DFT results

Compound & Symmetry & Functional & Remark & Result \\
\hline
orthorhombic SiS2 & Ibam & revTPSS & it relaxed far from the starting structure & volume of the conventional unit cell (12 atoms) 475.0 Å³ \\
triclinic YSc2In2N5 & P1 & SevenNet-l3i5 (machine-learned potential) & - & volume of the conventional unit cell 257.0 Å³; number of atoms in the cell 20; volume per atom 12.85 Å³ \\